Crystal, Space group, Method, Volume of the conventional unit cell (8 atoms) [Å³]
SnO, F-43m, MACE-MPA-0 (machine-learned potential), 167.4